DFT results

Within r2SCAN, BaLaMgSbO₆ in F4̄3m is found to have a CB1–CB2 separation of 0.00 eV, a hole effective mass of 1.9 m_0, a density-of-states mass m_d* for holes of 6.6 m_0, a N_v at room temperature of 4.3e+20 cm^-3 and an energy separation ΔE to the next valence band of 0.00 eV. Within r2SCAN, xenotime TmPO₄ is found to have a CB1–CB2 separation of 0.30 eV, a hole effective mass of 2.9 m_0, a density-of-states mass m_d* for holes of 4.0 m_0 and a N_v at room temperature of 2e+20 cm^-3.